Formula	Space group	System	Method	Lowest optical phonon at the zone centre (negative if imaginary) [cm⁻¹]
B2InP3	P3m1, No. 156	-	r2SCAN	45.28
RhV	P2/m, No. 10	(001) in-plane biaxial strain of -1%	PBEsol	115.2
LaPd4Zn	Cmmm	-4.5% biaxial strain in the (100) plane, other dimensions held	PBEsol	41.27
MgO6Ta2	C2/m, No. 12	-	HSE06	-129.9